Calculated properties

Within PET-MAD-S 1.6 (machine-learned potential), HgAlGaSe2 [C2/m] is found to have a volume of the unit cell (Z = 4) of 553.1 Å³.
Within DFT (r2SCAN), orthorhombic CuZn3 [Pnma, #62] is found to have a cell volume V of 211.0 Å³ and a number of formula units Z of 4.
triclinic YInSiGeO7 [P1, #1] was studied in DFT (r2SCAN), where its cell volume equals 142.2 Å³ and its number of atoms in the cell equals 11.
Within r2SCAN+rVV10, monoclinic B2O3 [Cc, #9] is found to have a unit-cell volume of 194.2 Å³ and a number of formula units Z of 4.